ZrTiGe2 (space group Cmcm) / a learned potential, quasi-harmonic to first order, at constant pressure, on a structure that the potential relaxed and DFT didn't / MLIP-predicted specific heat at constant pressure at 300 K: 93.6 J/(mol K)
V3BN (space group #63) / a learned potential, quasi-harmonic to first order, at constant pressure, on a structure that the potential relaxed and DFT didn't / MLIP-predicted specific heat at constant pressure at 300 K: 91.5 J/(mol K)